Simulation summary

We ran r2SCAN on Ca4Bi4O8IBr3 [Cm] (-0.5% biaxial strain in the (010) plane) and found that its longest distance from Ca to its first shell of neighbours is 2.336 Å and its strain normal to the (010) plane is 0.199 %.